We ran hybrid DFT (HSE06) on Hg<sub>3</sub>BaNa<sub>4</sub>F<sub>12</sub> [#204] and found that its calculated band gap is 4.05 eV.

We ran r2SCANh on beta-GeS<sub>2</sub> and found that its calculated band gap is 3.44 eV. In experiments on GeS2 (amorphous), the optical gap is 3.2 eV (298 K, approximate).

We ran hybrid DFT (HSE06) on Sn<sub>2</sub>InCu<sub>4</sub>Sb [#25] and found that its calculated band gap is 0.00 eV.

We ran hybrid DFT (HSE06) on In3GaPAs3 [Cm] (+1% biaxial strain in the (001) plane) and found that its calculated band gap is 0.54 eV.

We ran hybrid DFT (HSE06) on Ga<sub>2</sub>CaSb<sub>2</sub>O<sub>7</sub> [#155] and found that its calculated band gap is 4.26 eV.

When Al<sub>2</sub>Ni<sub>4</sub>ZrSc [#187] is calculated with hybrid DFT (HSE06), the calculated band gap is 0.00 eV.

We ran rev-vdW-DF2 on fergusonite NbLuO<sub>4</sub>(010) (t<sub>film</sub> = 10.8 Å) and found that its calculated band gap is 3.43 eV.

When C<sub>30</sub>H<sub>30</sub>CoF<sub>6</sub>N<sub>6</sub>O<sub>2</sub> [#2] is calculated with hybrid DFT (HSE06), the calculated band gap is 3.56 eV.

We ran hybrid DFT (HSE06) on ZrTi<sub>4</sub>S<sub>5</sub>Se<sub>5</sub> [#156] and found that its calculated band gap is 0.00 eV.

When CdBaGeS<sub>4</sub> [#43] is calculated with hybrid DFT (HSE06), the calculated band gap is 3.79 eV. Experimentally, CdBaGeS4 (Fdd2) has a band gap of 2.58 eV (orthorhombic).

When PuFePbO<sub>6</sub> [#163] is calculated with hybrid DFT (HSE06), the calculated band gap is 2.06 eV.

We ran hybrid DFT (HSE06) on CoPtCu [P4/nmm] and found that its calculated band gap is 0.00 eV.

When LaF<sub>3</sub> [#194] is calculated with HSE06+D3, the calculated band gap is 9.51 eV. Measurements on LaF3 (P-3c1) find a band gap of 9.7 eV.

When Na2CuMnF8 [C2/m] is calculated with hybrid DFT (HSE06), the calculated band gap is 4.30 eV.

When Sr3MgSb2O9 [P-3m1] is calculated with DFT (r2SCAN), the calculated band gap is 2.04 eV.

When SbInS3 [R3c] is calculated with revTPSS, the calculated band gap is 1.34 eV.